DFT results

YMg2Au4Zn in R-3m / r2SCAN / energy above the ground-state hull 65 meV per atom / cohesive energy of the solid 3.44 eV/atom / density of states at the Fermi energy 0.41 per eV per atom / bare Sommerfeld coefficient 7.68 mJ/(mol K²) / ρ 10.9 g/cm3 / energy of formation including the spin-orbit interaction -0.616 eV/atom
Y5Ge2B8 in P4/mbm, no. 127 / r2SCAN / energy above the ground-state hull 0.0 meV per atom / cohesive energy of the solid 5.97 eV/atom / density of states at the Fermi energy 0.28 per eV per atom / bare Sommerfeld coefficient 10.1 mJ/(mol K²) / ρ 5.23 g/cm3